First-principles data

HSE06 gives Sr4Sb2S (Cmce) a calculated smallest valence-to-conduction band separation at the same k-point of 1.62 eV, a calculated band-gap energy (incl. SOC) of 1.48 eV and a calculated minimum vertical band gap in the presence of SOC of 1.48 eV. HSE06 gives C9H9NO2 (P-1) a calculated smallest valence-to-conduction band separation at the same k-point of 3.99 eV and a calculated band-gap energy (incl. SOC) of 3.97 eV. r2SCAN predicts that Sc2ZrTaN5 (Pbam) has a calculated smallest valence-to-conduction band separation at the same k-point of 0.34 eV. GW (G₀W₀@r2SCAN) gives AgB3O5 (Pna21) a calculated smallest valence-to-conduction band separation at the same k-point of 4.87 eV, a quasi-particle pole strength at the valence band top of 0.78, a quasi-particle pole strength at the conduction band bottom of 0.83, a calculated band-gap energy (incl. SOC) of 4.66 eV and a calculated minimum vertical band gap in the presence of SOC of 4.83 eV.